First-principles data

Within HSE06 with spin–orbit coupling, hole transport in K2SnAs2S6 (P-3, trigonal) is found to have a maximum PF/τ at 300 K of 18 ×10¹⁰ W/(m K² s), a maximum PF/τ at 600 K of 29 ×10¹⁰ W/(m K² s) and a maximum PF/τ at 900 K of 35 ×10¹⁰ W/(m K² s).
Within r2SCAN, Ag8Zn2In (C2/m, monoclinic) is found to have a volume of 17.1 Å^3/atom.
In6N2P2SbAs (P1, triclinic) was studied in r2SCAN-L (remark: doubtful: it includes the strain energy of another functional's geometry), where its ΔEf equals -0.11 eV/atom.
Within r2SCAN+rVV10, Ba2SmMgN3 (P2_1, monoclinic) (remark: 4f moments left out) is found to have a net magnetic moment μ of 0.00 μB/atom.
Within r2SCAN+rVV10, Ta2Ni(101) on vanadium phosphide (10-10) is found to have a work of separation (WoS) of 4.19 J m⁻², a d_min (film–substrate) of 2.10 angstrom and a work function of Ta2Ni minus that of VP of -0.472 eV.
Within r2SCAN, CuIn2S4 (I-4, tetragonal) (evaluated at temperature T = 300 K) (remark: metallic, and in good metals electrons carry most of the heat; the lattice part leaves out scattering by electrons, so may be too high) is found to have an a-axis phonon thermal conductivity κph of 3.3 W/(m·K), a κ_lat (b axis) of 3.3 W/(m·K) and a lattice thermal conductivity along [001] of 4.5 W/(m·K).
Within r2SCAN+rVV10, CuNbO3(110) on lutetium orthovanadate (100) is found to have a work of separation (WoS) of 1.17 J m⁻², a d_min (film–substrate) of 2.11 angstrom and an interfacial dipole energy of 0.676 eV.
Within r2SCAN, GdIn (Pmmm, orthorhombic) is found to have an occupation n_5p per In atom of 2.1 and an occupied In 5p band center relative to the Fermi level of -1.93 eV.
Within HSE06, HfTa3Pd2Sb6 (Fmm2) is found to have a volume of 20.6 Å^3/atom.
Within r2SCAN, Gd2Mo3O12 (P-42_1m, tetragonal) is found to have a mean Bader charge on gadolinium atoms of 2.30 e, a mean Bader charge on molybdenum atoms of 2.75 e and a mean Bader charge on oxygen atoms of -1.07 e.
Na3BiMg2O6 (C2/m) was studied in r2SCAN, where its one-dimensional r.m.s. amplitude of vibration of sodium atoms at 0 K equals 0.060 angstrom, its one-dimensional r.m.s. amplitude of vibration of bismuth atoms at 0 K equals 0.026 angstrom, its one-dimensional r.m.s. amplitude of vibration of magnesium atoms at 0 K equals 0.050 angstrom and its one-dimensional r.m.s. amplitude of vibration of oxygen atoms at 0 K equals 0.054 angstrom.
Li3Sc2USe6 (C2/m, monoclinic) was studied in HSE06, where its calculated bandgap equals 0.94 eV.
Within r2SCAN, Bi2(SO4)3 (C2/c) is found to have an energy separation between the two highest valence bands of 0.07 eV.
Within r2SCAN+U+rVV10, TiGeO3 (I4/m, tetragonal) (remark: has imaginary modes; without LO-TO splitting) is found to have a highest optical phonon frequency at Γ of 838 cm-1.
Hole transport in AgGaP2S6 (C2, monoclinic) was studied in HSE06 with spin–orbit coupling, where its maximum PF/τ at 300 K equals 13 ×10¹⁰ W/(m K² s), its maximum PF/τ at 600 K equals 26 ×10¹⁰ W/(m K² s) and its maximum PF/τ at 900 K equals 32 ×10¹⁰ W/(m K² s).
Na2PuSbSe4 (P2/m, monoclinic) was studied in r2SCAN+rVV10 shifted to the HSE06 gap, where its calculated absorption onset energy minus bandgap equals 0.58 eV, its energy at which direct absorption first reaches 10 per micrometre equals 2.96 eV, its direct absorption coefficient at 589 nm equals 8.1 per μm and its ideal solar cell efficiency for a 0.5 μm thick absorber with direct absorption only equals 16.8 %.